GGA-PBEsol gives a (100) slab of tetragonal LaRhNiSnSb [#129] (4.4 Å film) a density of states within about 0.2 eV of the Fermi energy of 0.615 states/eV per atom. r²SCAN gives a (110) slab of tetragonal Pt5Pd3 [#123] (5.9 Å film) a calculated band gap of 0.00 eV. r²SCAN gives monoclinic MnV11N6H2 [#8] a theoretical density of 6.16 g/cm^3, a ΔE vs. competing phases of 42 meV/atom, an energy of cohesion of 5.33 eV/atom and a density of states at the Fermi level of 0.50 per eV per atom. r²SCAN predicts that Sn3Mg3S5Te [P3m1] has a wavenumber of the lowest-lying optical phonon at the Brillouin zone centre (negative if imaginary) of -25.56 1/cm.